With hybrid DFT (HSE06), we obtain for Li2InGaSe4 in I-4 (at 6 GPa) a volume of 21.9 Å³ per atom.